Formula; Symmetry; Functional; Birefringence in HSE06; Refractive index in HSE06
monoclinic SnIn3Pt3NiTi4Li3; Cm, No. 8; HSE06, on the structure from r2SCAN+rVV10, of the electrons alone, at long wavelengths; 0.050; 4.430